First-principles data

CuGa2Se4 (P-42m) was studied in r2SCAN, where its energy above hull equals 38 meV/atom, its cohesive energy equals 3.35 eV/atom, its states at Fermi level equals 0.58 per eV per atom, its unenhanced Sommerfeld coefficient equals 9.59 mJ/(mol K²) and its density equals 5.26 g/cm³.
TiScP (P4/nmm, #129) was studied in r2SCAN, where its energy above hull equals 0.0 meV/atom, its cohesive energy equals 5.28 eV/atom, its states at Fermi level equals 0.65 per eV per atom, its unenhanced Sommerfeld coefficient equals 4.62 mJ/(mol K²) and its density equals 4.12 g/cm³.
Within r2SCAN, Rh4Mn3Sc (Im-3m, #229) is found to have an energy above hull of 0.0 meV/atom, a cohesive energy of 5.05 eV/atom, a states at Fermi level of 0.66 per eV per atom, an unenhanced Sommerfeld coefficient of 12.48 mJ/(mol K²) and a density of 8.90 g/cm³.
Within r2SCAN, MnBPO (Pmc2_1, #26) is found to have an energy above hull of 398 meV/atom, a cohesive energy of 4.89 eV/atom, a states at Fermi level of 0.06 per eV per atom, an unenhanced Sommerfeld coefficient of 0.60 mJ/(mol K²) and a density of 3.75 g/cm³.
Within r2SCAN, Ag6Y2Ca (P6/mmm, #191) is found to have an energy above hull of 56 meV/atom, a cohesive energy of 3.31 eV/atom, a states at Fermi level of 0.59 per eV per atom, an unenhanced Sommerfeld coefficient of 12.51 mJ/(mol K²) and a density of 7.13 g/cm³.
ZnCaGe (P4/nmm, #129) was studied in r2SCAN, where its energy above hull equals 55 meV/atom, its cohesive energy equals 3.05 eV/atom, its states at Fermi level equals 0.14 per eV per atom, its unenhanced Sommerfeld coefficient equals 0.99 mJ/(mol K²) and its density equals 4.70 g/cm³.
Within r2SCAN, BaZn3 (R-3m) is found to have an energy above hull of 14 meV/atom, a cohesive energy of 1.84 eV/atom, a states at Fermi level of 0.56 per eV per atom, an unenhanced Sommerfeld coefficient of 5.28 mJ/(mol K²) and a density of 5.67 g/cm³.
Within r²SCAN+rVV10, Tb4Sb3 (I-43d, #220) (remark: 4f levels left out) is found to have an energy above hull of 31 meV/atom, a states at Fermi level of 0.92 per eV per atom, an unenhanced Sommerfeld coefficient of 15.26 mJ/(mol K²), a density of 8.65 g/cm³ and a formation energy with spin-orbit coupling of -1.221 eV/atom.
Mn4FeCo10Ga5 (R-3m) was studied in r2SCAN, where its energy above hull equals 0.0 meV/atom, its cohesive energy equals 4.18 eV/atom, its states at Fermi level equals 0.57 per eV per atom, its unenhanced Sommerfeld coefficient equals 26.6 mJ/(mol K²) and its density equals 8.74 g/cm³.
Within r2SCAN, Zn3PdSr4 (Pmm2, #25) is found to have an energy above hull of 0.0 meV/atom, a cohesive energy of 2.29 eV/atom, a states at Fermi level of 0.70 per eV per atom, an unenhanced Sommerfeld coefficient of 13.20 mJ/(mol K²) and a density of 4.47 g/cm³.
Sn3In3RhNi5 (Pmm2, #25) was studied in r2SCAN, where its energy above hull equals 34 meV/atom, its cohesive energy equals 4.06 eV/atom, its states at Fermi level equals 0.52 per eV per atom, its unenhanced Sommerfeld coefficient equals 14.8 mJ/(mol K²), its density equals 8.70 g/cm³ and its formation energy with spin-orbit coupling equals -0.255 eV/atom.
SnIrRhHf (F-43m, #216) was studied in r2SCAN, where its energy above hull equals 120 meV/atom, its cohesive energy equals 6.25 eV/atom, its states at Fermi level equals 0.44 per eV per atom, its unenhanced Sommerfeld coefficient equals 4.12 mJ/(mol K²), its density equals 14.47 g/cm³ and its formation energy with spin-orbit coupling equals -0.700 eV/atom.
Sn2Ir2Mg (Pmmn, #59) was studied in r2SCAN, where its energy above hull equals 1 meV/atom, its cohesive energy equals 4.87 eV/atom, its states at Fermi level equals 0.40 per eV per atom, its unenhanced Sommerfeld coefficient equals 4.65 mJ/(mol K²), its density equals 11.41 g/cm³ and its formation energy with spin-orbit coupling equals -0.347 eV/atom.
Within r2SCAN, AlNi14Mn (P4/mmm, #123) is found to have an energy above hull of 23 meV/atom, a cohesive energy of 4.63 eV/atom, a states at Fermi level of 1.13 per eV per atom, an unenhanced Sommerfeld coefficient of 42.6 mJ/(mol K²) and a density of 8.67 g/cm³.
Within r2SCAN, Pt5VTi2 (Ibam, #72) is found to have an energy above hull of 27 meV/atom, a cohesive energy of 6.19 eV/atom, a states at Fermi level of 0.64 per eV per atom, an unenhanced Sommerfeld coefficient of 12.08 mJ/(mol K²), a density of 15.41 g/cm³ and a formation energy with spin-orbit coupling of -0.869 eV/atom.
Ga2Pt9Nb (P4/mmm, #123) was studied in r2SCAN, where its energy above hull equals 0.0 meV/atom, its cohesive energy equals 5.84 eV/atom, its states at Fermi level equals 0.41 per eV per atom, its unenhanced Sommerfeld coefficient equals 11.6 mJ/(mol K²), its density equals 18.09 g/cm³ and its formation energy with spin-orbit coupling equals -0.544 eV/atom.